Calculated properties

PET-OMat-S (machine-learned potential) gives Y4SiSe3 (I4/mmm, #139) a unit cell volume (Z = 2) of 389.1 Å³.
rev-vdW-DF2 gives Ga2TeSe (R3m, #160) a cell volume V (hexagonal axes) of 334.0 Å³, a number of formula units Z of 3 and a volume per atom of 27.83 Å³.
PBE gives Li3AsO4 (I4/mmm, #139) a cell volume (Z = 2) of 141.7 Å³ and a volume per atom of 8.857 Å³.
Tersoff (force field) predicts that beta-BeO has a cell volume V of 63.47 Å³ and a number of atoms in the cell of 8.
SevenNet-0 (machine-learned potential) gives Hg2ClI (I4mm, #107) a unit cell volume of 292.4 Å³, a number of atoms in the cell of 8 and a volume per atom of 36.56 Å³.
r2SCAN predicts that GaZnHf4N2 (P-6m2, #187) has a unit cell volume of 122.8 Å³ and a number of formula units Z of 1.
TM predicts that Sr4Bi2O (I4mm) has a unit cell volume (14 atoms) of 437.5 Å³ and a volume per atom of 31.25 Å³.
OFR2 gives Ga4Ti3HfSb4 (I4mm, #107) a unit cell volume of 464.0 Å³, a number of atoms in the cell of 24 and a volume per atom of 19.33 Å³.
r2SCAN gives Si27O52 (C2) a unit cell volume (158 atoms) of 1999 Å³.
Stillinger-Weber (force field) gives HgCdTe2 (P3m1, #156) a conventional cell volume (4 atoms) of 135.4 Å³.
HSE06 predicts that NdRuAsO (P4/nmm) has a volume of the unit cell (8 atoms) of 139.6 Å³.
PBE gives FeRu5Zr2B2 (P4/mbm, #127) a cell volume V of 267.0 Å³ and a number of formula units Z of 2.
PET-OMat-S (machine-learned potential) predicts that BaCu2S2 (I4/mmm) has a unit-cell volume of 193.7 Å³ and a number of atoms in the cell of 10.
r2SCAN predicts that Au2MgCaBa (I-4m2, #119) has a volume of the conventional unit cell (Z = 2) of 280.5 Å³ and a volume per atom of 28.05 Å³.
PBEsol predicts that MgCaSr2Cl8 (Cmmm, #65) has a cell volume V (Z = 2) of 681.8 Å³ and a volume per atom of 28.41 Å³.
r2SCAN+U+rVV10 predicts that NiSb3O6 (P1, #1) has a cell volume V of 1155 Å³ and a number of formula units Z of 8.
HSE06 predicts that MnBeGeSiAs4 (I-4) has a conventional cell volume of 342.1 Å³, a number of formula units Z of 2 and a volume per atom of 21.38 Å³.
r2SCAN gives sulvanite-type Cu3TaSe4 (P-43m) a cell volume of 181.9 Å³ and a number of atoms in the cell of 8.
BLYP gives CdSc2Mg (Fm-3m, #225) a unit-cell volume of 370.8 Å³, a number of formula units Z of 4 and a volume per atom of 23.17 Å³.
r2SCAN predicts that PtV5 (C2/m, #12) has a cell volume (12 atoms) of 161.3 Å³.
rigid-ion Morse (force field) predicts that Zn2Ge3O8 (C2/m, #12) has a cell volume (Z = 2) of 270.2 Å³.
AM05 predicts that DyNiSb (F-43m) has a cell volume of 244.4 Å³ and a number of formula units Z of 4.
PBEsol+D3(BJ) predicts that Be3MgS2Te2 (R3m) has a unit cell volume (hexagonal axes) of 469.6 Å³, a number of formula units Z of 3 and a volume per atom of 19.56 Å³.
r2SCAN+rVV10 predicts that LiB6C (Amm2, #38) has a cell volume V (32 atoms) of 237.1 Å³.